compound; symmetry; method; remark; result
TiTaB2; #166; PBEsol; -; conventional cell volume (hexagonal axes, 12 atoms) 138.9 Å³
HfMnFe; #74; PBEsol; -; volume of the unit cell (12 atoms) 162.4 Å³
Lu; #194; SevenNet-l3i5 (machine-learned potential); -; unit cell volume (2 atoms) 59.08 Å³
MoVTe4; P-6m2; optB86b-vdW; -; unit cell volume (6 atoms) 150.9 Å³
CoFe5O8; #17; r2SCAN+U; -; "unit cell volume 298.5 Å³; number of formula units Z 2"
ordered Sn0.2Ge0.8Te; #139; PBE; -; unit cell volume (20 atoms) 568.7 Å³
AgAlPo2; #122; HSE06; -; "volume of the conventional unit cell 544.6 Å³; number of formula units Z 4"
Rb2Pd3S4; Fddd; PBEsol; -; unit cell volume (72 atoms) 1738 Å³
Ni7PtSn8; #164; HSE06; -; unit cell volume (Z = 1) 277.4 Å³
La2CuZn; #160; rVV10; -; "unit cell volume (hexagonal axes) 319.5 Å³; number of formula units Z 3; volume per atom 26.63 Å³"
Ca2N2Br; #15; PET-MAD-S 1.6 (machine-learned potential); -; "volume of the conventional unit cell 363.6 Å³; number of formula units Z 4"
CuPt-ordered In2SbAs; -; r2SCAN+rVV10; -; "unit cell volume (hexagonal axes) 376.3 Å³; number of formula units Z 3"
CaH4O2Br2; #12; MACE-MPA-0 (machine-learned potential); doubtful; cell volume V (18 atoms) 349.9 Å³
KInC2O6; #148; PBEsol; -; "unit cell volume (hexagonal axes, Z = 3) 396.2 Å³; volume per atom 13.21 Å³"
CuPt-ordered InGaAs2; R3m; MACE-MPA-0 (machine-learned potential); -; "cell volume (hexagonal axes) 321.9 Å³; number of formula units Z 3"
Rb2AgScF6; #225; r2SCAN+rVV10; -; "unit cell volume 672.0 Å³; number of formula units Z 4; volume per atom 16.80 Å³"
W2Re; #69; SevenNet-l3i5 (machine-learned potential); -; "cell volume V 190.5 Å³; number of formula units Z 4"
ordered CdS0.5Se0.5; #166; r2SCAN; -; "unit cell volume (hexagonal axes) 260.1 Å³; number of atoms in the cell 12"
ordered InSe0.25S0.75; #187; PBE+D3(BJ); -; "cell volume V (16 atoms) 430.0 Å³; volume per atom 26.87 Å³"
dhcp Pd; -; GFN1-xTB (tight binding); -; cell volume (4 atoms) 63.47 Å³
Zn3SSe2; I-4m2; optB88-vdW; -; unit cell volume (Z = 2) 273.0 Å³
CuC6; #191; PET-OMAD-S (machine-learned potential); -; volume of the unit cell (Z = 1) 59.97 Å³
Cd6ZnS2Se5; #160; r2SCAN; -; "unit cell volume (hexagonal axes) 1134 Å³; number of atoms in the cell 42; volume per atom 26.99 Å³"
La3GeS2; #164; r2SCAN; -; "unit cell volume 165.7 Å³; number of formula units Z 1"
CaAgGa2Al; #119; r2SCAN; -; unit cell volume (10 atoms) 198.7 Å³
RaTiO3; #160; HSE06; -; "cell volume (hexagonal axes) 207.2 Å³; number of atoms in the cell 15; volume per atom 13.81 Å³"
YNiC2; #38; r2SCAN; -; "volume of the conventional unit cell 96.97 Å³; number of formula units Z 2"
TiSi2Se6; #162; vdW-DF2; -; "cell volume V 210.4 Å³; number of atoms in the cell 9"
NaAlS2; #119; PET-MAD-S 1.6 (machine-learned potential); -; "volume of the conventional unit cell 161.8 Å³; number of formula units Z 2"
IrO(OH); #31; r2SCAN+rVV10; -; unit cell volume (Z = 2) 66.88 Å³
BaLaAu2Zn2; #164; BLYP; -; "volume of the unit cell (Z = 1) 164.2 Å³; volume per atom 27.37 Å³"
LiMg2Au; Fm-3m; PBEsol; -; unit cell volume (16 atoms) 276.3 Å³